First-principles data

* TiNb2Mo3 (Cmmm): r2SCAN meta-GGA lattice constant a 4.523 Å, lattice constant b 13.55 Å, lattice constant c 3.203 Å, density 8.825 g/cm³, mean distance to the nearest neighbour 2.758 Å
* Ti₃AuN (No. 194): AM05 density of states within about 0.2 eV of the Fermi level 0.862 states/eV per atom
* Ba₃SrNb₂O₉ (No. 194), conduction electrons: HSE06 with spin–orbit coupling Seebeck coefficient at 300 K (doping 1e+18 per cm³) -640 μV/K, Seebeck coefficient at 300 K (doping 1e+19 per cm³) -443 μV/K, Seebeck coefficient at 300 K (doping 1e+20 per cm³) -259 μV/K, Seebeck coefficient at 300 K (doping 1e+21 per cm³) -104 μV/K
* LiAlTiO₄ (No. 95): r2SCAN meta-GGA shear modulus 92 GPa, Young's modulus 230 GPa
* BaCaBiTaO₆ (No. 146): HSE06 hybrid DFT (remark: doubtful) hole mass (harmonic mean over directions) 0.927 m_e
* KTlMn₂Br₆ (No. 15): r²SCAN+U+rVV10 nearest neighbours (Mn–Br) 2.47 Å, nearest neighbours (Tl–Br) 3.21 Å, nearest neighbours (K–Br) 3.28 Å
* MgNbFeIr (No. 216): r2SCAN meta-GGA Neel temperature 468 K, mean field temperature 654 K, Curie Weiss temperature -571 K, magnon bandwidth 268 meV, fastest magnon speed 91 km/s
* NbOF3 (Aem2), at 300 K: r²SCAN+rVV10 frequency below which heat is carried (50%) 89 cm-1, frequency below which heat is carried (90%) 659 cm-1
* zinc diselenite (ZnSe₂O₅) (No. 60), point defect Liᵢ, in equilibrium with the competing phases the host would decompose into: r²SCAN with HSE06 band edges (remark: further charges may be stable) formation energy with Fermi level in mid gap 1.47 eV
* AlTaO4 (Pbcn): HSE06 hybrid DFT electronic permittivity 4.25, refractive index 2.06, birefringence 0.091, reflectance below the gap 0.120, electronic polarisability 7.46 Å³ per formula unit
* layered Li₂MnO₃, 600 K: r²SCAN+U cubic forces at classical thermal displacements percent of harmonic 22, four phonon percent of heat carrying phonons scattering 19, tunnelling percent of conductivity 18
* Cs₂PtHg (No. 164): r2SCAN meta-GGA field gradient Vzz (Cs) 7.37 ×10²¹ V/m², field gradient's asymmetry (Cs) 0.00, quadrupole coupling size (Cs) 0.611 MHz, highest NQR line (Cs) 0.131 MHz
* CaZr₂Ir₃ (No. 123): r2SCAN meta-GGA electrons per atom (filled shells, Zr 4d) 3.0, band centre from the Fermi level (filled shells, Zr 4d) -3.62 eV, electrons per atom (filled shells, Ir 5d) 8.1, band centre from the Fermi level (filled shells, Ir 5d) -3.08 eV
* NbVB₄ (No. 47), superlattice, 1/1 stacking: DFT-LDA density of states within about 0.4 eV of the Fermi level 0.419 states/eV per atom
* Nd2ReC2 (Pnma): r2SCAN meta-GGA interband ε2 (0.5 eV) 31, interband ε2 (0.75 eV) 24, interband ε2 (1 eV) 20, interband ε2 (1.25 eV) 21, interband ε2 (1.5 eV) 20, interband ε2 (2 eV) 15
* La₄Pt₃Zn (No. 25), point defect Hg(Zn), 1/4 substitution: PET-OMAD-S (machine-learned potential) substitution energy -0.5 eV
* Ba₂Pt₃AgBi₄ (No. 115): r²SCAN+rVV10 electrons per atom (filled shells, Ba 5p) 6.0, band centre from the Fermi level (filled shells, Ba 5p) -13.73 eV, electrons per atom (filled shells, Pt 5d) 9.2, band centre from the Fermi level (filled shells, Pt 5d) -3.04 eV, electrons per atom (filled shells, Ag 4d) 9.8, band centre from the Fermi level (filled shells, Ag 4d) -5.08 eV
* silicon(II) chloride (SiCl₂) (No. 62): DFT-LDA formation energy -1.1 eV/atom
* Ba2Rh4Ga2AsP (Amm2): r2SCAN meta-GGA mean distance from P to its 4 nearest neighbours 2.304 Å
* orthorhombic dicalcium germanide, (100)-oriented surface, top layer Ca, then Ca: r2SCAN meta-GGA empty surface states below conduction bottom 0.31 eV, tensile surface stress averaged over directions 0.5 N/m
* La4NiGa3 (Pmm2): PET-OMat-S (machine-learned potential) shear modulus (Hill average) 13.70 GPa, Young's modulus (Hill average) 37.66 GPa, Poisson's ratio (Hill average) 0.374, longitudinal speed of sound in a polycrystal 3.257 km/s, transverse speed of sound in a polycrystal 1.460 km/s, elastic Debye temperature 164.3 K
* film of Ti₆O(0001) on cesium(111): r²SCAN+rVV10 work of separation 1.00 J/m², shortest distance across 3.50 Å, contact potential 2.73 eV
* C₈H₈CuN₆O₄ (No. 14): r²SCAN+rVV10 hole mass (along c) 4.0 m_e, hole mass (along b) 8.2 m_e
* iridium(V) fluoride (IrF₅) (No. 15), (100)-oriented surface, top layer F, then F and IrF: r²SCAN+rVV10 surface energy 0.1 J/m2
* SrLa₂In₃ (No. 123): r2SCAN meta-GGA states at the Fermi level 0.55 per eV per atom
* BaAgPdF₆ (No. 1): r2SCAN meta-GGA elastic constant (C24) 5.4 GPa, elastic constant (C25) 5.0 GPa, elastic constant (C26) -1.1 GPa, elastic constant (C34) 3.5 GPa, elastic constant (C35) 1.2 GPa, elastic constant (C36) 0.7 GPa
* zirconium tin carbide MAX phase: r2SCAN meta-GGA root-mean-square Fermi velocity 6.62 10⁵ m/s
* Tl₂Cu₂Zr₃S₈ (No. 12): r2SCAN meta-GGA nearest neighbours (Cu–S) 2.28 Å, nearest neighbours (Zr–S) 2.56 Å, nearest neighbours (Tl–S) 3.21 Å
* Sr₄SnSi₃ (No. 25): r2SCAN meta-GGA bulk modulus 43 GPa
* Y₂PtAl₃ (No. 194): r2SCAN meta-GGA reflectance (450 nm) 45 %, reflectance (550 nm) 55 %, reflectance (633 nm) 49 %, reflectance (650 nm) 47 %
* Ti₃Cu₂Al (No. 123): r2SCAN meta-GGA elastic constant (C11) 208 GPa, elastic constant (C12) 61.3 GPa, elastic constant (C13) 107 GPa, elastic constant (C33) 187 GPa, elastic constant (C44) 98.2 GPa, elastic constant (C66) 45.3 GPa
* HfNbC (No. 31): r²SCAN+DMFT at 600 K with a fixed double counting magnetic ions' share of the states at the poorer edge of the gap by DMFT, taken as 0 if there is no gap or a wide band sets it 0.00 %